Simulation summary

compound & symmetry & theory & result \\
\hline
BiLi$_{2}$NbO$_{6}$ & R3 & MACE-MPA-0 (machine-learned potential) & cell volume V (hexagonal axes, 30 atoms) 373.3 Å³; volume per atom 12.44 Å³ \\
Pb$_{3}$Sr$_{5}$ & I4/mcm & r²SCAN & conventional cell volume 1252 Å³; number of atoms in the cell 32 \\